{"compound": "CoPdAgIn", "space_group": "No. 47", "method": "PBEsol+DMFT", "largest lasting magnetic moment of any d shell in the paramagnetic regime [Bohr magnetons]": 1.639, "largest unscreened (instantaneous) d-shell local moment [Bohr magnetons]": 1.858, "quasiparticle mass enhancement": 7.453}
{"compound": "HfVSn2S8", "space_group": "No. 156", "method": "PBEsol+DMFT", "largest lasting magnetic moment of any d shell in the paramagnetic regime [Bohr magnetons]": 1.022, "largest unscreened (instantaneous) d-shell local moment [Bohr magnetons]": 1.928, "quasiparticle mass enhancement": 1.956}
{"compound": "HfTaFe4", "space_group": "No. 216", "method": "PBEsol+DMFT", "largest lasting magnetic moment of any d shell in the paramagnetic regime [Bohr magnetons]": 0.863, "largest unscreened (instantaneous) d-shell local moment [Bohr magnetons]": 2.000}
{"compound": "Mn3CoPd2", "space_group": "No. 123", "method": "PBEsol+DMFT", "largest lasting magnetic moment of any d shell in the paramagnetic regime [Bohr magnetons]": 3.939, "largest unscreened (instantaneous) d-shell local moment [Bohr magnetons]": 4.025}
{"compound": "V5Si", "space_group": "No. 65", "system": "at 1.5 GPa", "method": "PBEsol+DMFT", "largest lasting magnetic moment of any d shell in the paramagnetic regime [Bohr magnetons]": 0.348, "largest unscreened (instantaneous) d-shell local moment [Bohr magnetons]": 1.893, "quasiparticle mass enhancement": 1.298}
{"compound": "Rh5Co", "space_group": "No. 164", "system": "+1% biaxial strain in the (0001) plane", "method": "PBEsol+DMFT", "largest lasting magnetic moment of any d shell in the paramagnetic regime [Bohr magnetons]": 1.020, "largest unscreened (instantaneous) d-shell local moment [Bohr magnetons]": 1.769, "quasiparticle mass enhancement": 1.664}
{"compound": "Mn3AlTe6", "space_group": "Pm", "system": "at 3 GPa", "method": "PBEsol+DMFT", "largest lasting magnetic moment of any d shell in the paramagnetic regime [Bohr magnetons]": 3.496, "largest unscreened (instantaneous) d-shell local moment [Bohr magnetons]": 3.656}
{"compound": "NbSe2 (niobium diselenide)", "space_group": "No. 8", "method": "PBEsol+DMFT", "largest lasting magnetic moment of any d shell in the paramagnetic regime [Bohr magnetons]": 0.278, "largest unscreened (instantaneous) d-shell local moment [Bohr magnetons]": 1.712, "quasiparticle mass enhancement": 1.196}
{"compound": "MnFe2ZnN", "space_group": "No. 123", "method": "PBEsol+DMFT", "largest lasting magnetic moment of any d shell in the paramagnetic regime [Bohr magnetons]": 2.981, "largest unscreened (instantaneous) d-shell local moment [Bohr magnetons]": 3.272}
{"compound": "B2 CoGa", "space_group": "No. 221", "system": "at 20 GPa", "method": "PBEsol+DMFT", "largest lasting magnetic moment of any d shell in the paramagnetic regime [Bohr magnetons]": 0.165, "largest unscreened (instantaneous) d-shell local moment [Bohr magnetons]": 1.332, "quasiparticle mass enhancement": 1.398}
{"compound": "YMnFeSi2", "space_group": "No. 119", "system": "(100) surface, 5.8 Å film", "method": "PBEsol+DMFT", "largest lasting magnetic moment of any d shell in the paramagnetic regime [Bohr magnetons]": 2.902, "largest unscreened (instantaneous) d-shell local moment [Bohr magnetons]": 3.175}
{"compound": "Hf3Ti3CoSeS", "space_group": "No. 174", "method": "PBEsol+DMFT", "largest lasting magnetic moment of any d shell in the paramagnetic regime [Bohr magnetons]": 0.131, "largest unscreened (instantaneous) d-shell local moment [Bohr magnetons]": 1.615, "quasiparticle mass enhancement": 1.144}
{"compound": "ScZr4TiSi4", "space_group": "No. 83", "method": "PBEsol+DMFT", "largest lasting magnetic moment of any d shell in the paramagnetic regime [Bohr magnetons]": 0.372, "largest unscreened (instantaneous) d-shell local moment [Bohr magnetons]": 1.650, "quasiparticle mass enhancement": 1.076}
{"compound": "VSnS3Se", "space_group": "No. 46", "system": "-2% biaxial strain in the (001) plane", "method": "PBEsol+DMFT", "largest lasting magnetic moment of any d shell in the paramagnetic regime [Bohr magnetons]": 0.834, "largest unscreened (instantaneous) d-shell local moment [Bohr magnetons]": 1.912, "quasiparticle mass enhancement": 1.784}
{"compound": "CrIr3", "space_group": "No. 221", "method": "PBEsol+DMFT", "largest lasting magnetic moment of any d shell in the paramagnetic regime [Bohr magnetons]": 1.107, "largest unscreened (instantaneous) d-shell local moment [Bohr magnetons]": 2.309}
{"compound": "MnCoNi2Te8", "space_group": "No. 12", "method": "PBEsol+DMFT", "remark": "not the ground state", "largest lasting magnetic moment of any d shell in the paramagnetic regime [Bohr magnetons]": 3.192, "largest unscreened (instantaneous) d-shell local moment [Bohr magnetons]": 3.409}
{"compound": "VNi14Ge", "space_group": "No. 123", "method": "PBEsol+DMFT", "largest lasting magnetic moment of any d shell in the paramagnetic regime [Bohr magnetons]": 0.359, "largest unscreened (instantaneous) d-shell local moment [Bohr magnetons]": 1.903}
{"compound": "AgCrP2S6 (silver chromium thiophosphate)", "space_group": "No. 13", "method": "PBEsol+DMFT", "remark": "not the ground state", "largest lasting magnetic moment of any d shell in the paramagnetic regime [Bohr magnetons]": 3.144, "largest unscreened (instantaneous) d-shell local moment [Bohr magnetons]": 3.351}
{"compound": "CoCuCr2O8", "space_group": "No. 12", "method": "PBEsol+DMFT", "largest lasting magnetic moment of any d shell in the paramagnetic regime [Bohr magnetons]": 0.899, "largest unscreened (instantaneous) d-shell local moment [Bohr magnetons]": 1.693}
{"compound": "MnCoZn6", "space_group": "Fm-3m", "method": "PBEsol+DMFT", "largest lasting magnetic moment of any d shell in the paramagnetic regime [Bohr magnetons]": 2.443, "largest unscreened (instantaneous) d-shell local moment [Bohr magnetons]": 2.808}
{"compound": "rutile MoO2", "space_group": "P42/mnm", "system": "-0.75% biaxial strain in the (110) plane", "method": "PBEsol+DMFT", "largest lasting magnetic moment of any d shell in the paramagnetic regime [Bohr magnetons]": 2.114, "largest unscreened (instantaneous) d-shell local moment [Bohr magnetons]": 2.477}
{"compound": "CoPd2", "space_group": "Immm", "method": "PBEsol+DMFT", "largest lasting magnetic moment of any d shell in the paramagnetic regime [Bohr magnetons]": 1.896, "largest unscreened (instantaneous) d-shell local moment [Bohr magnetons]": 2.001}
{"compound": "TiCo5", "space_group": "No. 216", "system": "+1.5% biaxial strain in the (001) plane", "method": "PBEsol+DMFT", "largest lasting magnetic moment of any d shell in the paramagnetic regime [Bohr magnetons]": 1.323, "largest unscreened (instantaneous) d-shell local moment [Bohr magnetons]": 1.760, "quasiparticle mass enhancement": 2.469}
{"compound": "MgNbAl4", "space_group": "No. 216", "method": "PBEsol+DMFT", "largest lasting magnetic moment of any d shell in the paramagnetic regime [Bohr magnetons]": 0.413, "largest unscreened (instantaneous) d-shell local moment [Bohr magnetons]": 1.842, "quasiparticle mass enhancement": 1.193}
{"compound": "Lu4Co2Sn5", "space_group": "No. 12", "method": "PBEsol+DMFT", "largest lasting magnetic moment of any d shell in the paramagnetic regime [Bohr magnetons]": 0.263, "largest unscreened (instantaneous) d-shell local moment [Bohr magnetons]": 1.392, "quasiparticle mass enhancement": 1.255}
{"compound": "MoMn3Pd12", "space_group": "No. 123", "method": "PBEsol+DMFT", "largest lasting magnetic moment of any d shell in the paramagnetic regime [Bohr magnetons]": 4.119, "largest unscreened (instantaneous) d-shell local moment [Bohr magnetons]": 4.197}
{"compound": "CrCoSe2", "space_group": "No. 162", "method": "PBEsol+DMFT", "largest lasting magnetic moment of any d shell in the paramagnetic regime [Bohr magnetons]": 3.345, "largest unscreened (instantaneous) d-shell local moment [Bohr magnetons]": 3.578}
{"compound": "NiPbF6", "space_group": "No. 148", "method": "PBEsol+DMFT", "largest lasting magnetic moment of any d shell in the paramagnetic regime [Bohr magnetons]": 1.906, "largest unscreened (instantaneous) d-shell local moment [Bohr magnetons]": 1.932}
{"compound": "delafossite copper indium oxide", "space_group": "No. 166", "system": "Ti atom occupying a Cu lattice site, 1 in 7", "method": "PBEsol+DMFT", "largest lasting magnetic moment of any d shell in the paramagnetic regime [Bohr magnetons]": 1.120, "largest unscreened (instantaneous) d-shell local moment [Bohr magnetons]": 1.484}
{"compound": "Ta2MnFe", "space_group": "No. 123", "method": "PBEsol+DMFT", "largest lasting magnetic moment of any d shell in the paramagnetic regime [Bohr magnetons]": 0.730, "largest unscreened (instantaneous) d-shell local moment [Bohr magnetons]": 1.815}
{"compound": "Cr3Si-type Ti3Pt", "method": "PBEsol+DMFT", "largest lasting magnetic moment of any d shell in the paramagnetic regime [Bohr magnetons]": 0.204, "largest unscreened (instantaneous) d-shell local moment [Bohr magnetons]": 1.643, "quasiparticle mass enhancement": 1.209}
{"compound": "antiperovskite Co3SnC", "space_group": "Pm-3m", "system": "Sb substituting for Sn, 1 in 7", "method": "PBEsol+DMFT", "largest lasting magnetic moment of any d shell in the paramagnetic regime [Bohr magnetons]": 0.323, "largest unscreened (instantaneous) d-shell local moment [Bohr magnetons]": 1.430}